Simulation summary

Q: What does r2SCAN+rVV10 with HSE06 band edges give for a film of ZrO2 (100) (P42/nmc) on GeO2 (110) (P42/mnm), coincidence cell 2?
A: The valence band lineup (ZrO2 measured from GeO2) is -0.410 eV and the conduction band lineup (ZrO2 measured from GeO2) is 1.53 eV.

Task: estimate the DFT (PBEsol) result for Au8TaSc in No. 83.
Answer: average volume per atom 17 Å³/atom

Task: estimate the PBEsol with spin–orbit coupling result for Sn2Rh2Sr in No. 129.
Answer: superconducting critical temperature T_c at μ* = 0.10 0.38 K and superconducting critical temperature T_c at μ* = 0.16 0.00 K

Task: estimate the r2SCAN meta-GGA result for Sc4AuC2S in P-6m2.
Answer: R(450 nm) 49 %, R(550 nm) 50 %, R(633 nm) 46 % and R(650 nm) 45 %